We ran r²SCAN with the coupling to phonons on ZrTi3N4 (R-3m) and found that its Sommerfeld coefficient γ in r2SCAN is 13.16 mJ/(mol K²).

When CaLa6In5 (Immm) is calculated with r²SCAN, the energy of formation is -0.54 eV/atom.